Calculated properties

r2SCAN meta-GGA run on BaCuSi2O6 (I4/m) finished: density = 4.21 g/cm³, energy above competing phases = 7 meV/atom, cohesive energy = 5.92 eV/atom
r2SCAN+U run on tetragonal Ac2Na2O10V3 (I4mm) (remark: the magnetic order is undecided) finished: net magnetic moment = 0.00 μB/atom